Co2C [Pnnm]
functional: PBEsol+DMFT
linear specific heat coefficient γ: 9.666 mJ/(mol K²)

HfMoSi4 [P4/mmm], (110) surface, 4.5 Å film
functional: PBEsol+DMFT
linear specific heat coefficient γ: 6.594 mJ/(mol K²)

Cr2MoVN4 [P-6m2], ordered P-6m2 structure with 9% unlike-atom pairs
functional: PBEsol+DMFT
linear specific heat coefficient γ: 16.072 mJ/(mol K²)

PtCo4Ni3 [Pmm2]
functional: PBEsol+DMFT
linear specific heat coefficient γ: 147.36 mJ/(mol K²)

V4CoSe8 [C2/m]
functional: PBEsol+DMFT
linear specific heat coefficient γ: 115.28 mJ/(mol K²)

TaNbV2Cr2 [Imm2], 1 + 1 superlattice
functional: PBEsol+DMFT
linear specific heat coefficient γ: 8.190 mJ/(mol K²)

Hf5Ni3 [P4/mmm]
functional: PBEsol+DMFT
linear specific heat coefficient γ: 18.560 mJ/(mol K²)

Ru2Sb3 [R-3c]
functional: PBEsol+DMFT
linear specific heat coefficient γ: 8.655 mJ/(mol K²)

Ti2Cu3NiAl2 [Pn-3m]
functional: PBEsol+DMFT
linear specific heat coefficient γ: 10.032 mJ/(mol K²)

IrNi6Cu5 [Immm]
functional: PBEsol+DMFT
linear specific heat coefficient γ: 71.34 mJ/(mol K²)

heazlewoodite-type Ni3Se2
functional: PBEsol+DMFT
linear specific heat coefficient γ: 8.615 mJ/(mol K²)

Ta5V [Cmmm], +1.5% (010) biaxial strain
functional: PBEsol+DMFT
linear specific heat coefficient γ: 25.122 mJ/(mol K²)